CoCu2O4 (#2) by r²SCANh -> total magnetic moment per formula unit 0.00 μB
β-MoGe2 (#139) by r²SCAN+rVV10 -> total magnetic moment per formula unit 0.00 μB
V15AuC8 (Cm) by r2SCAN -> total magnetic moment per formula unit 0.00 μB
ZnTi2HfB4 (#47) by r2SCAN -> total magnetic moment per formula unit 0.00 μB
In2S3 (#70) by r²SCAN+rVV10 -> total magnetic moment per formula unit 0.00 μB
Ru2Sc3Li (#123) by r2SCAN -> total magnetic moment per formula unit 0.00 μB
Ca2Pb (P63/mmc) by r2SCAN -> total magnetic moment per formula unit 0.00 μB
ZnCoSc2 (#123) by r2SCAN -> total magnetic moment per formula unit 0.00 μB
Sn5Sb6 (Cmmm) by r2SCAN -> total magnetic moment per formula unit 0.00 μB
MoFeO3F2 (#63) by r2SCAN -> total magnetic moment per formula unit 0.00 μB
CdCu2Cs3Cl9 (#164) by r²SCAN+rVV10 -> total magnetic moment per formula unit 0.00 μB
HfV3O8 (Pm) by PBE (remark: another spin order may be lower) -> total magnetic moment per formula unit 3.0 μB
tetragonal Mn2B by r2SCAN -> total magnetic moment per formula unit 0.00 μB
V2P4S13 (#2) by r²SCAN+rVV10 -> total magnetic moment per formula unit 0.00 μB
Np2Na2O7 (#14) by r2SCAN -> total magnetic moment per formula unit 0.00 μB
MgCr2O4 (Fd-3m) by PBEsol (remark: not the ground state) -> total magnetic moment per formula unit 6.00 μB
Os3Pu2Si (#166) by r2SCAN -> total magnetic moment per formula unit 8.0 μB
YSbTe (P4/nmm) by r²SCAN+rVV10 -> total magnetic moment per formula unit 0.00 μB
Tl2NiSiS4 (I4/mcm) by r²SCAN+rVV10 -> total magnetic moment per formula unit 0.00 μB
GaAgP2S6 (#149) by r²SCAN+rVV10 -> total magnetic moment per formula unit 0.00 μB
Co3Ta (#69) by PBEsol (remark: another spin order may be lower) -> total magnetic moment per formula unit 2.04 μB
NiO8ICl (R3) by r²SCAN+rVV10 (remark: another spin order may be lower) -> total magnetic moment per formula unit 2.00 μB
CoNiSi (F-43m) by PBE (remark: another spin order may be lower) -> total magnetic moment per formula unit 1.50 μB
CoLaKO4 (#129) by r²SCAN+U (remark: the magnetic order is undecided) -> total magnetic moment per formula unit 0.00 μB
In3PtPd2Ti3 (#189) by r2SCAN (remark: another spin order may be lower) -> total magnetic moment per formula unit 2.25 μB
Cd2PtLi (#225) by r2SCAN -> total magnetic moment per formula unit 0.00 μB
ZnMgLi2P2 (#115) by LAK -> total magnetic moment per formula unit 0.00 μB
SnBiBa3O4 (#63) by r2SCAN -> total magnetic moment per formula unit 0.00 μB
MoRuScO6 (#113) by r2SCAN (remark: the magnetic order is undecided) -> total magnetic moment per formula unit 0.41 μB
NbZrC2 (#166) by r²SCAN+rVV10 -> total magnetic moment per formula unit 0.00 μB
Fe2CuNaS4 (#1) by r2SCAN -> total magnetic moment per formula unit 0.00 μB
Co3PtIr2 (#123) by PBEsol (remark: another spin order may be lower) -> total magnetic moment per formula unit 3.55 μB